Calculated properties

Compound	Symmetry	System	Functional	Remark	Result
hexagonal TlMoSe2	P6_3/mmc, #194	-	r2SCAN+rVV10	-	shear modulus 19 GPa; Young's modulus 51 GPa
monoclinic HfO2	P21/c	Mg on Hf's site next to a vacancy of O	HSE06	the host may rearrange around Mg_Hf–v_O(+2); shallow levels aren't counted	highest stable charge 2 e
2H-CuAlO2	P63/mmc	Ta substituting for Cu, 25% Ta	r2SCAN+rVV10	doubtful	net spin moment of the cell 0.381 μB
orthorhombic CaZn2	Imma, #74	-	BEEF-vdW	-	bulk modulus 39 GPa